Simulation summary

crystal & space group & functional & mean linear thermal expansion coefficient at 300 K [10⁻⁶/K] & mean Grüneisen parameter at 300 K & heat capacity at constant pressure at 300 K [J/(mol K)] & entropy at 298.15 K [J/(mol K)] \\
\hline
ordered Zr$_{0.75}$Ti$_{0.25}$C & No. 221 & PET-OMAD-S (machine-learned potential) & 8.251 & 2.062 & 38.36 & 33.80 \\